Simulation summary

When FeIr3 (space group I4/mmm) is calculated with PBEsol, the elastic constant C12 is 214.7 GPa, the elastic constant C13 is 200.9 GPa, the elastic constant C33 is 515.7 GPa, the elastic constant C44 is 240.4 GPa, the largest spin moment on one atom is 2.414 μB and the Poisson's ratio (Hill average) is 0.238.

When MnAuCu (space group I4mm) is calculated with PBEsol, the elastic constant C12 is 154.0 GPa, the elastic constant C13 is 126.2 GPa, the elastic constant C33 is 236.5 GPa, the elastic constant C44 is 80.30 GPa, the largest spin moment on one atom is 3.654 μB and the magnetocrystalline anisotropy per volume (positive for an easy axis) is -1.514 MJ/m³.